DFT results

* HfSiSe (P4/nmm), (001) surface, ending in Se over Hf: r²SCAN work of cleavage 10.4 meV/Å², half the trace of the surface stress tensor (tensile positive) 0.6 N/m